Calculated properties

Crystal  Theory  Remark  Result
trigonal PdTe2 (0001) grown on cubic HfO2 (111)  r2SCAN+rVV10  this method failed a lab check: work of separation  work of separation per unit area 0.345 J/m²
cubic BaF2 (111) grown on monoclinic YTaO4 (001), lattice match 2  r2SCAN+rVV10  -  work of separation per unit area 1.09 J/m²; shortest interatomic distance across the interface 2.14 Å; interface dipole -1.53 eV
tetragonal Nb5Si3 (110) grown on hexagonal NbAu2 (10-10)  r2SCAN+rVV10  -  work of separation per unit area 4.40 J/m²; shortest interatomic distance across the interface 2.45 Å; contact potential V_c 0.02 eV
tetragonal Sn (110) grown on tetragonal ZrSiS (001)  r2SCAN+rVV10  -  work of separation per unit area 0.414 J/m²; shortest interatomic distance across the interface 2.88 Å; contact potential V_c -0.300 eV
orthorhombic YSi (111) grown on cubic CdTe (110)  r2SCAN+rVV10  this method failed a lab check: work of separation  work of separation per unit area 0.88 J/m²
hexagonal ScB2 (0001) grown on trigonal Co2AlSi2 (11-20)  r2SCAN+rVV10  -  work of separation per unit area 4.33 J/m²; shortest interatomic distance across the interface 2.07 Å; contact potential V_c 0.72 eV
O-terminated delafossite-type PtCoO2 (01−11) with a Tl (0001) overlayer  r2SCAN+rVV10  -  interface separation energy 1.68 J/m²; W_adh (upper limit 2 × metal surface energy) 0.94 J/m²; wetting angle θ 0 degrees; interfacial spacing d 1.42 Å
P21/m HfSe3(001) on Fm-3m CsH(100)  r2SCAN+rVV10  -  work of separation per unit area 0.32 J/m²; shortest interatomic distance across the interface 3.56 Å; interface dipole 1.94 eV
hexagonal WN (0001) grown on tetragonal CuPN2 (110)  r2SCAN+rVV10  this method failed a lab check: work of separation  work of separation per unit area 4.01 J/m²
cubic GaP (110) grown on cubic Y2O3 (110)  r2SCAN+rVV10  -  work of separation per unit area 1.54 J/m²; shortest interatomic distance across the interface 1.91 Å; interface dipole 2.78 eV
Fm-3m Al(111) on Fd-3m LaRu2(111)  r2SCAN+rVV10  -  work of separation per unit area 3.49 J/m²; shortest interatomic distance across the interface 2.46 Å; contact potential V_c 1.29 eV
cubic Ir (110) grown on monoclinic TaAs2 (20-1)  r2SCAN+rVV10  -  work of separation per unit area 3.71 J/m²; shortest interatomic distance across the interface 2.35 Å; contact potential V_c -0.146 eV
Fm-3m Pt(100) on P6/mmm TaB2(10-12)  r2SCAN+rVV10  -  work of separation per unit area 5.28 J/m²; shortest interatomic distance across the interface 2.11 Å; contact potential V_c 1.67 eV
orthorhombic YGe (010) grown on hexagonal YSi2 (10-11)  r2SCAN+rVV10  -  work of separation per unit area 1.73 J/m²; shortest interatomic distance across the interface 2.50 Å; contact potential V_c -1.45 eV
cubic LaMg (111) grown on hexagonal WS2 (0001)  r2SCAN+rVV10  this method failed a lab check: work of separation  work of separation per unit area 1.06 J/m²
hexagonal MoN (10-10) grown on rhombohedral CuAlO2 (01-12)  r2SCAN+rVV10  this method failed a lab check: work of separation  work of separation per unit area 1.88 J/m²